Simulation summary

With HLE17, we obtain for N1 O1 Sb1 (I212121) (-4.5% uniaxial strain along [001]) a hole mass (harmonic mean over directions) of 4.311 m_e. With r²SCAN with HSE06 band edges, we obtain for Cr3Ge on O-terminated diamond(110) (remark: this method failed its lab check) an electron barrier of 3.07 eV and a hole barrier of 2.22 eV.